DFT results

When PaRu3Ga2 (space group P-3m1) is calculated with r2SCAN, the mean atoms-in-molecules (AIM) basin volume for Pa is 17.5 Å^3, the mean atoms-in-molecules (AIM) basin volume for Ru is 17.2 Å^3 and the mean atoms-in-molecules (AIM) basin volume for Ga is 12.7 Å^3.

When CaRhGa (space group P4/nmm) is calculated with r2SCAN, the mean atoms-in-molecules (AIM) basin volume for Ca is 15.4 Å^3, the mean atoms-in-molecules (AIM) basin volume for Rh is 21.2 Å^3 and the mean atoms-in-molecules (AIM) basin volume for Ga is 26.5 Å^3.

We ran r2SCAN on Zr4N3 (space group C2/m) and found that its mean atoms-in-molecules (AIM) basin volume for Zr is 15.1 Å^3 and its mean atoms-in-molecules (AIM) basin volume for N is 12.2 Å^3.

When Au5Bi (space group Cmmm) is calculated with r2SCAN, the mean atoms-in-molecules (AIM) basin volume for Au is 19.4 Å^3 and the mean atoms-in-molecules (AIM) basin volume for Bi is 20.0 Å^3.

When In8GaBi6 (space group R-3) is calculated with r²SCAN+rVV10, the mean atoms-in-molecules (AIM) basin volume for In is 28.9 Å^3, the mean atoms-in-molecules (AIM) basin volume for Ga is 23.6 Å^3 and the mean atoms-in-molecules (AIM) basin volume for Bi is 35.8 Å^3.

We ran r2SCAN on Y4SnC2Bi (space group P-6m2) and found that its mean atoms-in-molecules (AIM) basin volume for Y is 15.8 Å^3, its mean atoms-in-molecules (AIM) basin volume for Sn is 38.3 Å^3, its mean atoms-in-molecules (AIM) basin volume for C is 20.9 Å^3 and its mean atoms-in-molecules (AIM) basin volume for Bi is 38.0 Å^3.

When K5AmO5 (space group C2/m) is calculated with r2SCAN, the mean atoms-in-molecules (AIM) basin volume for K is 19.9 Å^3, the mean atoms-in-molecules (AIM) basin volume for Am is 15.9 Å^3 and the mean atoms-in-molecules (AIM) basin volume for O is 17.2 Å^3.

We ran r2SCAN on TiPN3 (space group P-1) and found that its mean atoms-in-molecules (AIM) basin volume for Ti is 7.3 Å^3, its mean atoms-in-molecules (AIM) basin volume for P is 3.7 Å^3 and its mean atoms-in-molecules (AIM) basin volume for N is 12.7 Å^3.

When SrFeNiAs2 (space group I-4m2) is calculated with r2SCAN, the mean atoms-in-molecules (AIM) basin volume for Sr is 18.9 Å^3, the mean atoms-in-molecules (AIM) basin volume for Fe is 12.7 Å^3, the mean atoms-in-molecules (AIM) basin volume for Ni is 13.8 Å^3 and the mean atoms-in-molecules (AIM) basin volume for As is 24.7 Å^3.

We ran r²SCAN+U on Mg3Fe2O7 (space group Cmc21) and found that its mean atoms-in-molecules (AIM) basin volume for Mg is 4.7 Å^3, its mean atoms-in-molecules (AIM) basin volume for Fe is 6.8 Å^3 and its mean atoms-in-molecules (AIM) basin volume for O is 12.7 Å^3.

When HfCoB4 (space group Pbam) is calculated with r2SCAN, the mean atoms-in-molecules (AIM) basin volume for Hf is 11.1 Å^3, the mean atoms-in-molecules (AIM) basin volume for Co is 9.1 Å^3 and the mean atoms-in-molecules (AIM) basin volume for B is 7.8 Å^3.

When V4WFe (space group P4/mmm) is calculated with r2SCAN, the mean atoms-in-molecules (AIM) basin volume for V is 11.6 Å^3, the mean atoms-in-molecules (AIM) basin volume for W is 18.8 Å^3 and the mean atoms-in-molecules (AIM) basin volume for Fe is 15.3 Å^3.

We ran r2SCAN on ZrTiZnIn (space group P4mm) and found that its mean atoms-in-molecules (AIM) basin volume for Zr is 17.1 Å^3, its mean atoms-in-molecules (AIM) basin volume for Ti is 13.4 Å^3, its mean atoms-in-molecules (AIM) basin volume for Zn is 19.8 Å^3 and its mean atoms-in-molecules (AIM) basin volume for In is 24.8 Å^3.

When NaCr2RhO8 (space group C2/m) is calculated with r2SCAN, the mean atoms-in-molecules (AIM) basin volume for Na is 8.6 Å^3, the mean atoms-in-molecules (AIM) basin volume for Cr is 7.4 Å^3, the mean atoms-in-molecules (AIM) basin volume for Rh is 11.1 Å^3 and the mean atoms-in-molecules (AIM) basin volume for O is 15.4 Å^3.

When Sr3Ni6As2P4 (space group Immm) is calculated with r2SCAN, the mean atoms-in-molecules (AIM) basin volume for Sr is 18.2 Å^3, the mean atoms-in-molecules (AIM) basin volume for Ni is 12.6 Å^3, the mean atoms-in-molecules (AIM) basin volume for As is 22.9 Å^3 and the mean atoms-in-molecules (AIM) basin volume for P is 20.9 Å^3.

We ran r2SCAN on Cs3Au3Ga (space group C2/m) and found that its mean atoms-in-molecules (AIM) basin volume for Cs is 40.5 Å^3, its mean atoms-in-molecules (AIM) basin volume for Au is 38.1 Å^3 and its mean atoms-in-molecules (AIM) basin volume for Ga is 20.9 Å^3.